Computed values

crystal; symmetry; theory; remark; total magnetic moment [μB per formula unit]
Fe2Co3PtNi2; Pmmm; DFT-LDA; another spin order may be lower; 11.39
Na2BaMg(PO4)2; P-3; r2SCAN meta-GGA; -; 0.00
V4Fe4Co; I4/mmm; r2SCAN meta-GGA; "doubtful; another spin order may be lower"; 2.78
Mg3ZnO4; P2/c; r2SCAN meta-GGA; -; 0.00